First-principles data

[r²SCAN with HSE06 band edges] Ta2Pd3Se8 in Pbam, No. 55, Pd_i center, defect formation energy minimized over growth conditions (remark: further charges may be stable): formation energy with Fermi level in mid gap = 0.64 eV
[r²SCAN with HSE06 band edges] KBi2CuS4 in Cmc21, No. 36, Tb_Bi center, 4a position (0, 0.35, 0.21), optimal growth conditions for forming this defect: formation energy with Fermi level in mid gap = 0.22 eV
[r²SCAN with HSE06 band edges] KPt2S3 in R-3m, No. 166, O_S center, defect formation energy minimized over growth conditions: formation energy with Fermi level in mid gap = 1.76 eV
[r²SCAN+rVV10 with HSE06 band edges] Ga3AlSb4 in P-43m, No. 215, Mg_Ga center, defect formation energy minimized over growth conditions: formation energy with Fermi level in mid gap = 0.30 eV